Simulation summary

When a (101) slab of MnTh₂N₄ (space group I4/mmm, tetragonal) is calculated with r2SCAN, the specific surface energy is 1.62 J m-2.